- rhombohedral BAl₄PSb₄ [R3m, #160]: r2SCAN unit-cell volume (hexagonal axes, 30 atoms) 760.1 Å³
- cubic UTi₂ [Fd3̄m, #227]: LDA unit-cell volume 411.4 Å³, number of atoms in the cell 24
- monoclinic LiNbO₃ [C2/m, #12]: PBEsol volume of the unit cell 237.9 Å³, number of atoms in the cell 20, volume per atom 11.90 Å³
- orthorhombic MgS [Pmmn, #59]: PET-OMat-S (machine-learned potential) cell volume 299.2 Å³, number of atoms in the cell 12, volume per atom 24.93 Å³
- tetragonal MgLa₂O₄ [I4/mmm, #139]: MACE-MPA-0 (machine-learned potential) unit-cell volume 192.8 Å³, number of atoms in the cell 14
- trigonal PtS₂ [P3̄m1, #164]: PBE+D3(BJ) unit cell volume (Z = 1) 51.80 Å³, volume per atom 17.27 Å³
- hexagonal AlP [P6̄m2, #187]: GFN1-xTB (tight binding) unit cell volume (2 atoms) 36.27 Å³, volume per atom 18.13 Å³
- rhombohedral Cs₂Mn₂V₂O₉ [R3̄m, #166]: r²SCAN+U unit cell volume (hexagonal axes, Z = 3) 784.4 Å³
- trigonal Ag₂ScSbO₅ [P3, #143]: r²SCAN+rVV10 volume of the unit cell (54 atoms) 709.6 Å³
- tetragonal HfFe₄Al₈ [I4/mmm, #139]: PBE conventional cell volume (Z = 2) 364.8 Å³, volume per atom 14.03 Å³
- Co3AgPt2Sb6 [R-3]: r2SCAN volume of the conventional unit cell (hexagonal axes, Z = 3) 679.3 Å³
- tetragonal GaYN₂ [P4̄m2, #115]: TPSS cell volume (4 atoms) 59.34 Å³
- Ca2ZrGeN4 [I-4]: r2SCAN cell volume 237.6 Å³, number of atoms in the cell 16, volume per atom 14.85 Å³
- alpha-quartz BeF₂ [P3₁21, #152]: r²SCAN+U cell volume (Z = 3) 97.47 Å³, volume per atom 10.83 Å³
- hexagonal PtPd₃Ge₂ [P6̄m2, #187]: N12 unit cell volume 88.77 Å³, number of atoms in the cell 6, volume per atom 14.79 Å³
- monoclinic Nb₂V₂WMo [C2/m, #12]: PBE volume of the conventional unit cell 196.1 Å³, number of atoms in the cell 12